DFT results

formula & space group & method & remark & result \\
\hline
In5N2PAs2 & Imm2 & DFT-PBEsol & - & cell volume V 434.3 Å³; number of atoms in the cell 20 \\
NaAlTe2 & I-42d & r2SCAN+rVV10 & - & cell volume V 527.2 Å³; number of formula units Z 4 \\
Hf2TaB6 & P6/mmm & DFT-r2SCAN & - & cell volume V (Z = 1) 86.31 Å³ \\
SrAl$_{2}$C$_{2}$ & P$\bar{3}$m1 & WC & - & cell volume V 70.79 Å³; number of formula units Z 1 \\
URu2Si2 & I4/mmm, No. 139 & OFR2 & not the ground state; doubtful & cell volume V 162.2 Å³; number of formula units Z 2 \\
BAlN2 & R-3m & DFT-PBE & - & cell volume V (hexagonal axes, Z = 3) 83.61 Å³ \\
WTaGe$_{2}$Si$_{2}$ & P4mm & DFT-r2SCAN & - & cell volume V (Z = 1) 88.47 Å³; volume per atom 14.74 Å³ \\
InAlO$_{3}$ & P6$_{3}$/mmc & DFT-r2SCAN & - & cell volume V 108.7 Å³; number of formula units Z 2; volume per atom 10.87 Å³ \\